r2SCAN gives YbP$_2$O$_4$Cl (#47) a ρ$_{calc}$ of 3.29 g/cm3, an energy relative to competing phases of 231 meV atom⁻¹, an energy of cohesion of 4.90 eV atom⁻¹ and a density of states at the Fermi energy of 0.63 per eV per atom.
r2SCAN predicts that La$_3$Al (#221) has a ρ$_{calc}$ of 5.95 g/cm3, an energy relative to competing phases of 39 meV atom⁻¹, an energy of cohesion of 4.07 eV atom⁻¹ and a density of states at the Fermi energy of 1.45 per eV per atom. Measurements on La3Al (Pm-3m) find a density of 5.576 g/cm³ (cubic, X-ray density).
r2SCAN+rVV10 predicts that Y$_2$SnSe$_5$ (#12) has a ρ$_{calc}$ of 5.92 g/cm3, an energy relative to competing phases of 63 meV atom⁻¹, an energy of cohesion of 4.68 eV atom⁻¹ and a density of states at the Fermi energy of 0.14 per eV per atom.
r2SCAN gives Ca$_5$Pt$_2$Cd (#140) a ρ$_{calc}$ of 5.22 g/cm3, an energy of cohesion of 3.57 eV atom⁻¹ and a density of states at the Fermi energy of 0.42 per eV per atom.